Computed values

* BaTa2O6 (Pbam), at 300 K: r2SCAN frequency at which the normalised accumulated lattice thermal conductivity reaches 50% 94 cm^-1, frequency at which the normalised accumulated lattice thermal conductivity reaches 90% 348 cm^-1